When rhombohedral Pb5S4Se (R-3m) is calculated with PET-MAD-S 1.6 (machine-learned potential), the unit cell volume (hexagonal axes) is 819.4 Å³ and the number of formula units Z is 3.
When rhombohedral Cd2SeTe (R3m) is calculated with r²SCAN, the unit cell volume (hexagonal axes, 12 atoms) is 383.6 Å³.
When Ca2GaON (P4/nmm) is calculated with r²SCAN, the unit cell volume (Z = 2) is 149.8 Å³.
We ran GGA-PBEsol on tetragonal Pt4Ag3Sn (I4/mmm) and found that its unit cell volume (16 atoms) is 257.0 Å³.
When tetragonal scandium monocarbide (ScC) (I4/mmm) is calculated with r²SCAN, the unit cell volume (Z = 8) is 224.5 Å³.
When hexagonal hafnium nitride (HfN) (P6_3/mmc) is calculated with r²SCAN, the unit cell volume (Z = 4) is 93.04 Å³.
When cubic ZrIrCuAl (P-43m) is calculated with GGA-PBEsol, the unit cell volume (Z = 4) is 246.9 Å³.
We ran GGA-PBE on orthorhombic FePtNi6 (Cmcm) and found that its unit cell volume (Z = 4) is 374.5 Å³.
When rhombohedral Lu2PBr (R-3m) is calculated with r²SCAN, the unit cell volume (hexagonal axes) is 275.8 Å³ and the number of atoms in the cell is 12.
When orthorhombic TaWS4 (Cmm2) is calculated with r2SCAN+rVV10, the unit cell volume (12 atoms) is 227.5 Å³ and the volume per atom is 18.96 Å³.
When hexagonal LaY3Se4 (P6_3/mmc) is calculated with r2SCAN+rVV10, the unit cell volume is 396.2 Å³ and the number of formula units Z is 2.
When Hg2Zn2Se3Te (P-4m2) is calculated with Stillinger-Weber (force field), the unit cell volume is 211.6 Å³, the number of formula units Z is 1 and the volume per atom is 26.45 Å³.
We ran GGA-PBEsol on tetragonal TiNiCu2Al8 (P422) and found that its unit cell volume (Z = 1) is 181.2 Å³ and its volume per atom is 15.10 Å³.
We ran GGA-PBEsol on tetragonal MnCuAl2 (P4/mmm) and found that its unit cell volume is 50.85 Å³, its number of formula units Z is 1 and its volume per atom is 12.71 Å³.
We ran r²SCAN on Hf3NbCN3 (Pmmm) and found that its unit cell volume (8 atoms) is 92.84 Å³.
We ran r²SCAN on tetragonal Mg3NbIr4 (I4/mmm) and found that its unit cell volume is 482.3 Å³, its number of atoms in the cell is 32 and its volume per atom is 15.07 Å³.
When half-Heusler LiCdP is calculated with GGA-PBE, the unit cell volume (Z = 4) is 229.7 Å³.
When trigonal In2AlAs3 (P-3m1) is calculated with GGA-PBEsol, the unit cell volume is 126.5 Å³ and the number of formula units Z is 1.
When In8P7As (Fmm2) is calculated with GGA-PBEsol, the unit cell volume is 1648 Å³ and the number of atoms in the cell is 64.
We ran GFN1-xTB (tight binding) on orthorhombic cobalt disilicide (CoSi2) (Cmce) and found that its unit cell volume (Z = 8) is 320.2 Å³.
When rhombohedral GeSi3 (R3m) is calculated with GFN1-xTB (tight binding), the unit cell volume (hexagonal axes) is 270.4 Å³ and the number of formula units Z is 3.
We ran r²SCAN on rhombohedral KMgZnBO3Br2 (R3) and found that its unit cell volume (hexagonal axes, 27 atoms) is 615.4 Å³.
We ran mBEEF on Mo3Au2 (I4/mmm) and found that its unit cell volume is 160.0 Å³, its number of atoms in the cell is 10 and its volume per atom is 16.00 Å³.
We ran GGA-PBE on trigonal Sn2PbSe3 (P-3m1) and found that its unit cell volume (Z = 1) is 171.4 Å³.